HgUBr₆ (P-1) / r²SCAN+U / unsigned on-site spin magnetic moment (U, w/ SOC): 1.84 Bohr magnetons
Tl4Y3NpTe8 (R-3m) / r²SCAN+rVV10 / unsigned on-site spin magnetic moment (Np, w/ SOC): 3.68 Bohr magnetons
EuMg₅Sb₄ (P-3m1) / r²SCAN+rVV10 / unsigned on-site spin magnetic moment (Eu, w/ SOC): 6.86 Bohr magnetons / net spin magnetisation including spin-orbit coupling: 6.97 μB per formula unit
MnPd₁₅Sn₄ (P4/mmm) / r2SCAN / unsigned on-site spin magnetic moment (Mn, w/ SOC): 4.21 Bohr magnetons / net spin magnetisation including spin-orbit coupling: 4.66 μB per formula unit
CoNi₁₄Ir (Amm2) / r2SCAN / unsigned on-site spin magnetic moment (Co, w/ SOC): 2.04 Bohr magnetons / unsigned on-site spin magnetic moment (Ir, w/ SOC): 0.70 Bohr magnetons / net spin magnetisation including spin-orbit coupling: 13.15 μB per formula unit
MnPd₂Pt₉ (P4/mmm) / r2SCAN / unsigned on-site spin magnetic moment (Mn, w/ SOC): 4.06 Bohr magnetons / net spin magnetisation including spin-orbit coupling: 4.79 μB per formula unit
GdMo₂SbO₉ (C2/c) / r2SCAN / unsigned on-site spin magnetic moment (Gd, w/ SOC): 6.86 Bohr magnetons / net spin magnetisation including spin-orbit coupling: 6.97 μB per formula unit
CrAu₃ (Pmmn) / r2SCAN / unsigned on-site spin magnetic moment (Cr, w/ SOC): 3.78 Bohr magnetons
CsCuNpTe₃ (Cmcm) / r²SCAN+rVV10 / unsigned on-site spin magnetic moment (Np, w/ SOC): 3.14 Bohr magnetons
Ce₂BiON (I-4m2) / r2SCAN / unsigned on-site spin magnetic moment (Ce, w/ SOC): 0.38 Bohr magnetons
Y₂FeIr₃P₄ (P-4m2) / r2SCAN / unsigned on-site spin magnetic moment (Fe, w/ SOC): 2.37 Bohr magnetons
Li₂Pb₃NpSe₆ (C2/m) / r²SCAN+rVV10 / unsigned on-site spin magnetic moment (Np, w/ SOC): 2.92 Bohr magnetons